Calculated properties

Formula, Space group, Functional, Calculated smallest direct gap [eV]
monoclinic Bi4Ni2O9, #14, r²SCAN+U, 1.79